Within r²SCAN+rVV10, moncheite (PtTe₂) is found to have a conventional cell volume of 74.97 Å³ and a number of atoms in the cell of 3.
HfZrIrGa₃ (R3m) was studied in DFT-r2SCAN, where its conventional cell volume (hexagonal axes) equals 297.9 Å³ and its number of atoms in the cell equals 18.
InSbTe₃ (R3m) was studied in r²SCAN+rVV10, where its conventional cell volume (hexagonal axes) equals 484.2 Å³ and its number of atoms in the cell equals 15.
Within DFT-HSE06, Al₅P₃Sb₂ (R3m) is found to have a conventional cell volume (hexagonal axes, 30 atoms) of 713.9 Å³.
CoReSe₄ (Cmmm) was studied in PET-OMAD-S (machine-learned potential), where its conventional cell volume equals 228.7 Å³, its number of atoms in the cell equals 12 and its volume per atom equals 19.06 Å³.
AgZr (P3̄m1) was studied in LAK (remark: doubtful: it relaxed to a cell whose proportions differ from the given one's by over 8%), where its conventional cell volume (4 atoms) equals 90.31 Å³ and its volume per atom equals 22.58 Å³.
Within PBE+D3(BJ), BiNbSe4 (P-6m2) is found to have a conventional cell volume (Z = 1) of 144.2 Å³.
Within DFT (LDA), InGa₂As₂Sb (P3m1) is found to have a conventional cell volume (6 atoms) of 154.9 Å³.